Calculated properties

According to r2SCAN with HSE06 band edges, interstitial V in LaVO4 (P21/c) has a transition level ε(4+/5+) measured from the VBM of 1.50 eV, a transition level ε(4+/5+) measured down from the CBM of 3.65 eV, a transition level ε(3+/4+) measured from the VBM of 2.18 eV, a transition level ε(3+/4+) measured down from the CBM of 2.97 eV, a transition level ε(2+/3+) measured from the VBM of 2.58 eV and a transition level ε(2+/3+) measured down from the CBM of 2.57 eV. According to DFT-HSE06, Ge on the As site in orthorhombic Cd2SiAs4 (Pnma) (Wyckoff 4c, x = 0.11, y = 0.25, z = 0.43) has a transition level ε(-/0) measured from the VBM of 0.02 eV and a transition level ε(-/0) measured down from the CBM of 0.75 eV. According to DFT-HSE06, Al on the Cu site in hexagonal AgCuAl2O4 (P-6m2) (remark: further charges may be stable) has a transition level ε(+/2+) measured from the VBM of 0.93 eV, a transition level ε(+/2+) measured down from the CBM of 1.41 eV, a transition level ε(0/+) measured from the VBM of 1.67 eV and a transition level ε(0/+) measured down from the CBM of 0.67 eV. At the r2SCAN with HSE06 band edges level, Sb on the Sn site in tetragonal Nb2NiRuSn2 (I-42d) (remark: further charges may be stable) shows a transition level ε(0/+) measured from the VBM of 0.56 eV and a transition level ε(0/+) measured down from the CBM of 0.01 eV. At the DFT-HSE06 level, Si on the P site in tetragonal CdP2 (site multiplicity 8, Wyckoff letter b, coordinates 0.19, 0.71, 0.43) shows a transition level ε(0/+) measured from the VBM of 0.17 eV, a transition level ε(0/+) measured down from the CBM of 1.97 eV, a transition level ε(-/0) measured from the VBM of 0.71 eV and a transition level ε(-/0) measured down from the CBM of 1.43 eV. According to DFT-HSE06, interstitial Cd in orthorhombic CdZnS2 (Pna21) (remark: further charges may be stable) has a transition level ε(+/2+) measured from the VBM of 2.15 eV, a transition level ε(+/2+) measured down from the CBM of 0.54 eV, a transition level ε(0/+) measured from the VBM of 2.39 eV and a transition level ε(0/+) measured down from the CBM of 0.29 eV. According to r2SCAN with HSE06 band edges, interstitial Al in theta-Al2O3 (remark: further charges may be stable) has a transition level ε(+/3+) measured from the VBM of 4.57 eV and a transition level ε(+/3+) measured down from the CBM of 1.99 eV. At the DD-RSH-CAM level, a vacancy on the H sublattice in monoclinic C8H20Cl4N2Pb (P21/c) (on the 4e position, fractional coordinates 0.48, 0.71, 0.28) (remark: further charges may be stable; By its imaginary polar vibration the perfect crystal would distort at 0 K, and these numbers are for the undistorted form) shows a transition level ε(0/+) measured from the VBM of 1.76 eV, a transition level ε(0/+) measured down from the CBM of 3.58 eV, a transition level ε(-/0) measured from the VBM of 5.05 eV and a transition level ε(-/0) measured down from the CBM of 0.29 eV. According to DFT-HSE06, F on the Te site in tetragonal HgCd3Te4 (P-4m2) (Wyckoff position 2g (0, 0.5, 0.13)) (remark: further charges may be stable) has a transition level ε(-/+) measured from the VBM of 1.07 eV and a transition level ε(-/+) measured down from the CBM of 0.04 eV. According to r2SCAN with HSE06 band edges, Cl on the O site in monoclinic NaErO2 (C2/c) (at (0.21, 0.44, 0.21), Wyckoff 8f) (remark: further charges may be stable; 4f levels left out) has a transition level ε(0/+) measured from the VBM of 5.25 eV and a transition level ε(0/+) measured down from the CBM of 0.62 eV. At the DFT-HSE06 level, Al on Sn's site in BeSnP2 (I-42d) shows a transition level ε(-/0) measured from the VBM of 0.04 eV and a transition level ε(-/0) measured down from the CBM of 1.60 eV. According to r2SCAN with HSE06 band edges, Al on the Zn site in orthorhombic Sr2ZnO3 (Pnma) has a transition level ε(0/+) measured from the VBM of 4.27 eV and a transition level ε(0/+) measured down from the CBM of 0.03 eV.